Crystal; Space group; System; Method; Result
δ-alumina trihydrate; -; -; DFT (r2SCAN); "largest Pockels coefficient 0.31 pm/V; largest n3r 1.40 pm/V; largest n3r over the permittivity along the field 0.21 pm/V"
cadmium metagermanate ilmenite; -; T = 300 K; DFT (r2SCAN); "median free path (heat carriers) 59 nm; median speed (heat carriers) 3.4 km/s; median lifetime (heat carriers) 18 ps"
Sc3AuC; I4/mcm; -; DFT (r2SCAN); volume 17.9 Å³/atom
Ag₃GaLa₂; Imm2; -; DFT (r2SCAN); resistivity times mean free path along worst axis 28.4 ×10⁻¹⁶ Ω m²
Al₂GaN₃; Cm; -; DFT (r2SCAN); magnetic moment 0.00 μB/atom
Cu₃Ni₂Y₂; C2/m; -; DFT (r2SCAN); "electrons per atom (filled shells, Y 4d) 2.3; band centre from the Fermi level (filled shells, Y 4d) -2.47 eV; electrons per atom (filled shells, Ni 3d) 8.9; band centre from the Fermi level (filled shells, Ni 3d) -1.60 eV; electrons per atom (filled shells, Cu 3d) 9.7; band centre from the Fermi level (filled shells, Cu 3d) -3.30 eV"
MgSO4; Cmcm; (110) surface, ending in half a plane of Mg over O; DFT (r2SCAN); "filled surface states above valence top 0.40 eV; empty surface states below conduction bottom 0.14 eV; tensile surface stress averaged over directions -1.7 N/m"
Fe₆Ni₂PdPt; P4mm; (110)-oriented surface, 5.6 Å thin film; hybrid DFT (HSE06); calculated band gap 0.00 eV
CaO₆PdSe; P312; -; DFT (r2SCAN); formation energy -1.30 eV/atom
Pb₃Se₂Te₂Zn; R3m; -; hybrid DFT (HSE06); calculated band gap 1.02 eV
Ag₃CsRb₂Sb₂; R3̄m; -; PBEsol+D3; hole mass (harmonic mean over directions) 0.589 m_e
Ag₂F₇Zn₂; Fd3̄m; -; hybrid DFT (HSE06); calculated band gap 0.00 eV